Computed values

[vdW-DF2] orthorhombic Al3As5Ga2 (Imm2, No. 44): unit-cell volume = 510.2 Å³, number of formula units Z = 2, volume per atom = 25.51 Å³
[r²SCAN] Ni5ZnGaGe (Pmm2): unit-cell volume (8 atoms) = 91.28 Å³